DFT results

DFT-r2SCAN predicts that NbCoB2 in Pnma has a volume of the conventional unit cell of 153.4 Å³ and a number of formula units Z of 4.
MS0 gives NbCd3 in Pm-3m a volume of the conventional unit cell (Z = 1) of 76.96 Å³.
DFT-PBE gives cubic perovskite BaMoO3 in Pm-3m, cubic a volume of the conventional unit cell of 68.32 Å³ and a number of atoms in the cell of 5.
DFT-r2SCAN gives Hf15ReO32 in Cm a volume of the conventional unit cell of 954.2 Å³ and a number of atoms in the cell of 96.